DFT results

## nickel monosilicide (011) on a tetragonal germanium dioxide (101) substrate, lattice match 2
r²SCAN+rVV10 with HSE06 band edges results
remark: this method failed a lab check: a barrier's change between two metals on one substrate
Schottky barrier Φn: 0.413 eV
Schottky barrier Φp: 3.34 eV

## Mg2PbZnSe4 [Pm]
HSE results
strong-absorption onset (α = 10 μm⁻¹): 2.939 eV
reflectivity at 589 nm: 21.04 %
real part of the complex refractive index at 589 nm: 2.695
extinction coefficient at 589 nm: 0.000
real part of the complex refractive index at 193 nm: 2.046
extinction coefficient at 193 nm: 1.752

## FeSbS [P21/c]
GW (G0W0 from r²SCAN) results
calculated smallest direct band-gap energy Eg,dir: 0.97 eV
quasiparticle weight at the valence band maximum: 0.67
Z(CBM): 0.69
calculated Eg^SOC: 0.90 eV
calculated minimum direct band gap with spin-orbit coupling: 0.97 eV

## Ni2RhSe4 [Imma]
r²SCAN results
average volume per atom: 18 Å3/atom

## wurtzite MgTe [P63mc]
PBEsol+D3(BJ) results
energy difference ΔE with respect to the R3m phase: 0.65 meV atom⁻¹

## Ni2Ga2Al [P-3m1], -0.5% biaxial strain in the (0001) plane
HSE results
electronic density of states near the Fermi level (within about 0.2 eV): 0.209 states/eV per atom
elastic strain energy: 0.655 meV atom⁻¹
average in-plane stress (tensile positive): -1.587 GPa

## rock-salt HfC [Fm-3m]
GGA-PBE results
bulk modulus B: 235 GPa
observed: bulk modulus 241 GPa (298 K)

## SmTe2 [P4/nmm]
r²SCAN + SOC results
remark: The undoped crystal's own electrons and holes change the coefficient by 10 μV/K or more up to 10²⁰ per cm³ at 300 K, up to 10²¹ at 600 K and up to 10²¹ at 900 K, and the second set's often at heavier doping and lower temperature too. Those values hang on the overlap, and on giving electrons and holes the same relaxation time. r2SCAN can close a real gap
undoped a-axis Seebeck coefficient at room temperature: 1 μV/K
undoped a-axis Seebeck coefficient at 600 K: 2 μV/K
undoped a-axis Seebeck coefficient at 900 K: 2 μV/K
intrinsic c-axis thermopower at room temperature: -29 μV/K
intrinsic c-axis thermopower at 600 K: -42 μV/K
intrinsic c-axis thermopower at 900 K: -49 μV/K

## YTaCo2 [P4/mmm]
r²SCAN results
first-neighbor distance r(Ta–Co): 2.62 Å
first-neighbor distance r(Y–Co): 2.98 Å

## Sc4CSb2 [I4/mmm]
r²SCAN, for the best-conducting or the mean polarisation results
remark: above a zero of ε1 at 1.58 eV that is too damped to count
lowest plasmon resonance energy (max-conductivity or avg. polarization): 15.98 eV

## Pb3O2Br2 [Pnma]
HSE results
calculated band gap Eg: 3.2 eV

## quadruple perovskite LaCu3Ru4O12
r²SCAN results
dip reflectance: 23 %

## La2RuIr3As4 [P-4m2]
r²SCAN results
remark: metallic, and in good metals electrons carry most of the heat
B/G: 2.30
compressional wave velocity: 4.78 km/s
sound velocity vT (shear mode): 2.51 km/s
mean sound velocity vm: 2.80 km/s
Debye temperature θD: 315 K
κ_min: 0.78 W/m-K

## La5Ru2Au2 [Cmce]
r²SCAN results
first-neighbor distance r(La–Ru): 2.85 Å
first-neighbor distance r(La–Au): 3.17 Å

## amorphous Si0.66La0.24Sr0.1O1.78
r²SCAN results
remark: a learned potential made the glass
static relative permittivity: 8.933

## silver(110) deposited on lutetium oxide (110)
r²SCAN+rVV10 results
minimum atom–atom distance between film and substrate: 2.34 Å
dipole-induced potential shift at the interface: 1.35 eV